MgCd$_2$Se$_3$ [Cmc2$_1$] / DFT-PBEsol / volume of the conventional unit cell 658.7 Å³ / number of formula units Z 4 / volume per atom 27.45 Å³
GaAl3As4 [P3m1] / PET-OMAD-S (machine-learned potential) / unit cell volume (8 atoms) 182.9 Å³
CsYTiNbO$_6$F [P2$_1$] / hybrid DFT (HSE06) / volume of the unit cell 323.8 Å³ / number of atoms in the cell 22
TaMoS$_2$Se$_2$ [P3m1] / PBE+D3(BJ) / cell volume (Z = 1) 115.7 Å³ / volume per atom 19.29 Å³
CaLaAg3 [Cmcm] / DFT (r2SCAN) / cell volume V 513.8 Å³ / number of formula units Z 4
Fe$_4$Co$_5$Ni [Cmmm] / SevenNet-0 (machine-learned potential) (remark: doubtful: it relaxed to a cell whose proportions differ from the given one's by over 8%) / cell volume V 222.2 Å³ / number of atoms in the cell 20
CdHg$_2$Te$_3$ [F222] / DFT-PBEsol / unit cell volume 639.7 Å³ / number of formula units Z 4 / volume per atom 26.65 Å³
Mo$_4$MnSi$_3$ [I4/mcm] / DFT (r2SCAN) / volume of the conventional unit cell (Z = 4) 441.6 Å³
La4Y4SnGe3O2 [Amm2] / SevenNet-0 (machine-learned potential) / unit cell volume 712.3 Å³ / number of formula units Z 2 / volume per atom 25.44 Å³
KHCl$_2$ [I4/mcm] / r2SCAN+D4 / cell volume (Z = 4) 368.1 Å³ / volume per atom 23.00 Å³
o-Ni$_4$B$_3$ / BEEF-vdW / cell volume V 238.8 Å³ / number of formula units Z 4
Nb$_2$Si$_3$C$_3$Sn$_2$ [P3m1] / rVV10 / volume of the unit cell (10 atoms) 158.2 Å³
Nb$_7$Ni [Im$\bar{3}$m] / WC / unit cell volume (Z = 2) 268.1 Å³
SrHe$_2$TiF$_6$ [Fm$\bar{3}$m] / DFT (r2SCAN) / cell volume V 630.9 Å³ / number of formula units Z 4
CsCuZn2Se3 [P2221] / hybrid DFT (HSE06) / cell volume V 365.0 Å³ / number of formula units Z 2
orthorhombic perovskite scandium orthoaluminate / DFT-PBEsol / unit cell volume 185.1 Å³ / number of atoms in the cell 20
Zn$_2$V$_3$O$_8$ [P4$_3$32] / r2SCAN+U+rVV10 / unit cell volume (52 atoms) 568.4 Å³
dicopper tin trisulfide (Cu$_2$SnS$_3$) [Imm2] / HISS / conventional cell volume (Z = 2) 241.5 Å³
SnMoS$_2$Se$_2$ [P3m1] / r2SCAN+rVV10 / cell volume V (Z = 2) 264.5 Å³
perovskite RbMnF3 [Pm-3m] / BLYP / unit-cell volume 81.75 Å³ / number of formula units Z 1
LuZr$_3$ [P$\bar{6}$m2] / PET-OMat-S (machine-learned potential) / unit cell volume 98.46 Å³ / number of formula units Z 1
YHfRh [C2/m] / DFT (r2SCAN) / unit cell volume (Z = 4) 268.2 Å³ / volume per atom 22.35 Å³
titanium(IV) oxide (TiO$_2$) [I4/mmm] / vdW-DF2 / cell volume V (24 atoms) 634.5 Å³
ordered CuAl$_{0.5}$In$_{0.5}$O$_2$ [R$\bar{3}$m] / DFT (r2SCAN) / conventional cell volume (hexagonal axes) 564.1 Å³ / number of atoms in the cell 48 / volume per atom 11.75 Å³
klockmannite cupric selenide / LAK / unit cell volume 254.2 Å³ / number of atoms in the cell 12
SrGa$_2$O$_3$Cl$_2$ [P$\bar{3}$] / r2SCANh / unit-cell volume (64 atoms) 1056 Å³ / volume per atom 16.50 Å³
Ti$_3$Mo [Cmcm] / EAM (force field) / volume of the unit cell (Z = 4) 275.1 Å³ / volume per atom 17.19 Å³
Zr$_4$Rh$_4$Bi$_3$Sb [P$\bar{4}$3m] / DFT (LDA) / unit-cell volume 251.9 Å³ / number of formula units Z 1
MgLaInSiO$_6$ [I$\bar{4}$] / DFT (LDA) / cell volume V 203.8 Å³ / number of formula units Z 2 / volume per atom 10.19 Å³
BeCo$_2$O$_4$ [Fd$\bar{3}$m] / DFT (r2SCAN) / cell volume V 450.8 Å³ / number of formula units Z 8
Co2MnWO6 [R3, No. 146] / r2SCAN+U / cell volume V (hexagonal axes, Z = 3) 328.8 Å³
Ba$_2$BiNbO$_6$ [Fm$\bar{3}$m] / DFT (r2SCAN) / unit-cell volume (40 atoms) 637.2 Å³